Computed values

Calculations on P21/c NdPO4 (001) with a R-3m Ge4As2Te7 (0001) overlayer with r2SCAN+rVV10 yield a work of separation of 0.32 J/m² and a shortest distance across of 3.04 Å. With r2SCAN+rVV10, we obtain for I4/mmm Sr4P2O (110) with a C2/c Li3TaO4 (001) overlayer a work of separation of 1.00 J/m², a shortest distance across of 2.08 Å and an interface dipole of 1.53 eV. With r2SCAN+rVV10, we obtain for Ba (110) in contact with A-type sesquioxide-type La2O3 (0001) (remark: this method failed a lab check: a work of adhesion's change between two substrates) a work of separation of 0.62 J/m², a work of adhesion (at most twice the metal's surface energy) of 0.62 J/m² and a contact angle of 57 degrees. Calculations on Pm-3m Sr3BiN (110) with a Fd-3m YNi2 (110) overlayer with r2SCAN+rVV10 (remark: this method failed a lab check: work of separation) yield a work of separation of 1.94 J/m². Calculations on R-3m Ba3V2O8 (01-12) with an I-42m Cu2HgGeS4 (001) overlayer with r2SCAN+rVV10 yield a work of separation of 0.66 J/m², a shortest distance across of 1.93 Å and an interface dipole of 1.35 eV. With r2SCAN+rVV10, we obtain for Fd-3m Ge (100) with a Fm-3m RbF (100) overlayer, lattice match 2 a work of separation of 0.326 J/m², a shortest distance across of 1.91 Å and an interface dipole of -2.03 eV. With r2SCAN+rVV10, we obtain for I4/mcm TlSe (211) with a Fm-3m MgO (100) overlayer a work of separation of 0.444 J/m², a shortest distance across of 2.45 Å and an interface dipole of -0.752 eV. With r2SCAN+rVV10, we obtain for F-43m ZnS(100) on I41/a SrMoO4(001) a work of separation of 0.822 J/m², a shortest distance across of 2.16 Å and an interface dipole of 1.02 eV. Calculations on Pnma Sr3SiO (100) with a P21/m ZrS3 (001) overlayer with r2SCAN+rVV10 yield a work of separation of 1.27 J/m² and a shortest distance across of 2.86 Å. Calculations on I4/mmm Ba3In2O6 (001) with a P42/mnm GeO2 (100) overlayer with r2SCAN+rVV10 yield a work of separation of 0.554 J/m², a shortest distance across of 2.76 Å and an interface dipole of 0.921 eV. Calculations on Pm-3m NiAl (110) with an I-43m Pd16S7 (110) overlayer with r2SCAN+rVV10 yield a work of separation of 2.96 J/m², a shortest distance across of 2.30 Å and a contact potential of 0.0162 eV. Calculations on Ca (111) in contact with Zr-terminated aluminium diboride-type ZrB2 (0001) with r2SCAN+rVV10 yield a work of separation of 2.09 J/m², a work of adhesion (at most twice the metal's surface energy) of 1.12 J/m² and a contact angle of 0 degrees. Calculations on F-43m TiNiSn (110) with an I-42d AgGaSe2 (101) overlayer with r2SCAN+rVV10 yield a work of separation of 1.69 J/m², a shortest distance across of 2.37 Å and an interface dipole of 0.0979 eV. Calculations on Im-3m Nb(100) on Cmcm Fe3Al2Si4(021) with r2SCAN+rVV10 yield a work of separation of 4.60 J/m², a shortest distance across of 2.36 Å and a contact potential of -1.13 eV. Calculations on Fm-3m Al(111) on R-3m Bi2Te3(0001) with r2SCAN+rVV10 (remark: this method failed a lab check: work of separation) yield a work of separation of 0.457 J/m². Calculations on Fm-3m Al (111) with an I41/amd Sn (100) overlayer with r2SCAN+rVV10 yield a work of separation of 1.24 J/m², a shortest distance across of 2.85 Å and a contact potential of 0.09 eV. Calculations on I41/a SrMoO4(001) on P4/nmm WO3(001) with r2SCAN+rVV10 yield a work of separation of 0.651 J/m², a shortest distance across of 2.23 Å and an interface dipole of -0.528 eV. With r2SCAN+rVV10, we obtain for Fddd TiSi2 (001) with a Fm-3m ThN (111) overlayer a work of separation of 3.11 J/m², a shortest distance across of 2.86 Å and a contact potential of 0.0997 eV. Calculations on Pnnm OsSb2(101) on Fm-3m PbS(100) with r2SCAN+rVV10 yield a work of separation of 0.950 J/m², a shortest distance across of 2.38 Å and an interface dipole of 0.846 eV. Calculations on Cmc21 BaZnF4 (010) with a P2/c MgWO4 (110) overlayer, lattice match 2 with r2SCAN+rVV10 yield a work of separation of 0.477 J/m², a shortest distance across of 2.02 Å and an interface dipole of 0.812 eV. With r2SCAN+rVV10, we obtain for Fm-3m Cu (100) with a Pm-3m MgAu (100) overlayer, lattice match 3 a work of separation of 2.63 J/m², a shortest distance across of 2.44 Å and a contact potential of 0.0966 eV. Calculations on P-6m2 GaSe (0001) with a R-3m YOF (0001) overlayer with r2SCAN+rVV10 yield a work of separation of 0.364 J/m², a shortest distance across of 3.27 Å and an interface dipole of 0.251 eV. With r2SCAN+rVV10, we obtain for R3m Sb2TeSe2 (0001) with a Pa-3 SrN2O6 (111) overlayer a work of separation of 0.17 J/m² and a shortest distance across of 3.27 Å. With r2SCAN+rVV10, we obtain for Zn (0001) in contact with fluorite-type CoSi2 (110) a work of separation of 2.15 J/m², a work of adhesion (at most twice the metal's surface energy) of 1.15 J/m², a contact angle of 0 degrees and a spacing of 1.99 Å. With r2SCAN+rVV10, we obtain for Fm-3m MgSe (100) with an I41/amd HfSiO4 (101) overlayer a work of separation of 0.975 J/m², a shortest distance across of 1.97 Å and an interface dipole of -1.27 eV. Calculations on F-43m ScNiSb (110) with a Fd-3m Y2Ti2O7 (110) overlayer with r2SCAN+rVV10 yield a work of separation of 1.14 J/m² and a shortest distance across of 1.94 Å. With r2SCAN+rVV10, we obtain for P63/mmc Zn (0001) with a Fd-3m YRh2 (111) overlayer a work of separation of 3.15 J/m², a shortest distance across of 2.50 Å and a contact potential of -0.83 eV. With r2SCAN+rVV10, we obtain for I4/mmm TiAl3(101) on P212121 BaSiO3(001) (remark: this method failed a lab check: work of separation) a work of separation of 1.03 J/m². With r2SCAN+rVV10, we obtain for Pm-3m TmTl(110) on Amm2 La4O4Se3(110) (remark: this method failed a lab check: work of separation) a work of separation of 2.22 J/m². With r2SCAN+rVV10, we obtain for Fm-3m CaS (100) with a Cmce Ba5Sb4 (100) overlayer a work of separation of 0.50 J/m², a shortest distance across of 3.03 Å and an interface dipole of 1.09 eV. Calculations on P42/mnm MgF2 (100) with a Fm-3m ZrO2 (111) overlayer with r2SCAN+rVV10 yield a work of separation of 1.17 J/m², a shortest distance across of 1.98 Å and an interface dipole of -0.559 eV. Calculations on W(110) on ScB2(10−11) (aluminium diboride structure) with r2SCAN+rVV10 yield a work of separation of 4.10 J/m², a work of adhesion (at most twice the metal's surface energy) of 4.10 J/m², a contact angle of 87 degrees and a spacing of 1.79 Å.